First-principles data

Crystal	Space group	System	Functional	Result
K$_{2}$Bi$_{2}$SnSe$_{6}$	P-31m	-	r2SCAN+rVV10	theoretical min. direct gap 1.26 eV; bandgap calculated with spin–orbit coupling (SOC) 0.86 eV
TaZn$_{2}$Ga	P4/mmm	-	r2SCAN	average interband ε₂ between 800 and 2500 nm 12
WOCl$_{4}$	I4	-	HSE06, corrected for spin-orbit coupling	theoretical energy band gap 2.99 eV
orthorhombic Sr2ScAlSe5	Cmc2_1, no. 36	positive charge carriers (holes)	HSE06 with spin–orbit coupling	S (600 K, doping 1e+18 cm⁻³) 600 μV/K; S (600 K, doping 1e+19 cm⁻³) 404 μV/K; S (600 K, doping 1e+20 cm⁻³) 218 μV/K; S (600 K, doping 1e+21 cm⁻³) 72 μV/K
Ga6Se	Pbcm	-	r2SCAN	volume 24.6 Å3/atom
Ra(NH3)2(BH4)2	Pnc2	-	r2SCAN+rVV10	nearest-neighbour N–H distance 1.02 angstrom; nearest-neighbour B–H distance 1.22 angstrom; nearest-neighbour Ra–H distance 2.84 angstrom
MnReF$_{6}$	R-3	-	r2SCAN+U	electric field gradient V$_{zz}$ at Mn -0.71 ×10²¹ V/m²; asymmetry parameter η of the Mn EFG tensor 0.00; absolute value of the nuclear quadrupole coupling constant of manganese 5.63 MHz; max. NQR freq. (Mn) 1.69 MHz; electric field gradient V$_{zz}$ at Re -1.79 ×10²¹ V/m²; asymmetry parameter η of the Re EFG tensor 0.00
Ba2ZnSe3	Pnma	-	r2SCAN and r2SCAN+rVV10	ε$_{s}$ 12.3
Cs2CaSnI6	P21/c	(011) surface	r2SCAN+rVV10	surface energy γ 0.23 J/m2
ZnInAl$_{2}$As$_{3}$Se	R3m	-	DD-r2SCANH with spin-orbit coupling	theoretical energy band gap 1.59 eV
La$_{4}$CoAu$_{3}$	P4/mmm	-	r2SCAN	volume 25.9 Å3/atom
NaC$_{6}$O$_{2}$Br$_{4}$	P2$_{1}$/c	-	r2SCAN+rVV10	average Na vibrational frequency ω$_{av}$ 166 cm-1; average C vibrational frequency ω$_{av}$ 834 cm-1; average O vibrational frequency ω$_{av}$ 491 cm-1; average Br vibrational frequency ω$_{av}$ 132 cm-1